{"formula": "monoclinic CsKHfS₃", "sg": "C2/c", "xc": "r2SCAN+rVV10", "theoretical least direct gap [eV]": 2.71, "theoretical band gap with spin-orbit coupling [eV]": 2.58}
{"formula": "trigonal Ba₃MgPa₂O₉", "sg": "P-3m1", "xc": "hybrid DFT (HSE06)", "theoretical least direct gap [eV]": 5.19, "theoretical band gap with spin-orbit coupling [eV]": 4.72, "theoretical least direct gap with spin-orbit coupling [eV]": 4.72}
{"formula": "monoclinic C₃₆H₃₆N₂O₃Zn", "sg": "C2", "xc": "hybrid DFT (HSE06)", "theoretical least direct gap [eV]": 2.67, "theoretical band gap with spin-orbit coupling [eV]": 2.67}
{"formula": "CaHgGa2Cl8", "sg": "R-3", "xc": "hybrid DFT (HSE06)", "theoretical least direct gap [eV]": 3.50, "theoretical band gap with spin-orbit coupling [eV]": 3.39, "theoretical least direct gap with spin-orbit coupling [eV]": 3.52}
{"formula": "triclinic BaSrSi₄O₄N₄", "sg": "P1", "xc": "hybrid DFT (HSE06)", "theoretical least direct gap [eV]": 5.75, "density [g/cm³]": 4.04, "energy above competing phases [meV/atom]": -4}
{"formula": "monoclinic Cs₂Ca₂Si₃O₉", "sg": "Pc", "xc": "hybrid DFT (HSE06)", "theoretical least direct gap [eV]": 5.99, "theoretical band gap with spin-orbit coupling [eV]": 5.99}
{"formula": "PuICl2", "sg": "Cmcm", "xc": "hybrid DFT (HSE06)", "theoretical least direct gap [eV]": 2.43}
{"formula": "orthorhombic C₈H₂₀Cl₃NPd", "sg": "Immm", "xc": "hybrid DFT (HSE06)", "theoretical least direct gap [eV]": 3.39, "theoretical band gap with spin-orbit coupling [eV]": 3.32}
{"formula": "Hf2GeO6", "sg": "I41/a", "xc": "hybrid DFT (HSE06)", "theoretical least direct gap [eV]": 6.21, "theoretical band gap with spin-orbit coupling [eV]": 6.18}
{"formula": "trigonal AgGa(SeO₄)₂", "sg": "P-3", "xc": "hybrid DFT (HSE06)", "theoretical least direct gap [eV]": 4.19, "theoretical band gap with spin-orbit coupling [eV]": 4.04, "theoretical least direct gap with spin-orbit coupling [eV]": 4.04}
{"formula": "monoclinic C₈H₂₀N₂O₉", "sg": "C2/c", "xc": "r2SCAN+rVV10", "theoretical least direct gap [eV]": 3.97}
{"formula": "Na2ZrBr6", "sg": "R-3", "xc": "hybrid DFT (HSE06)", "theoretical least direct gap [eV]": 3.90, "theoretical band gap with spin-orbit coupling [eV]": 3.72}
{"formula": "BaRhNbO6", "sg": "C2", "xc": "hybrid DFT (HSE06)", "theoretical least direct gap [eV]": 1.92}
{"formula": "tetragonal Cs₂NaLi₄SbTe₂", "sg": "I4/mmm", "xc": "HSE06+D3", "theoretical least direct gap [eV]": 1.97, "theoretical band gap with spin-orbit coupling [eV]": 1.75, "density [g/cm³]": 4.40, "energy above competing phases [meV/atom]": 23}
{"formula": "Sr3MgTa2O9", "sg": "P-3m1", "xc": "hybrid DFT (HSE06)", "theoretical least direct gap [eV]": 5.13}
{"formula": "monoclinic Rb₃Ta₂AsS₁₁", "sg": "Cc", "xc": "r2SCAN0", "theoretical least direct gap [eV]": 3.81, "measured": "optical gap = 2.21 eV (powder, electronic absorption spectroscopy)"}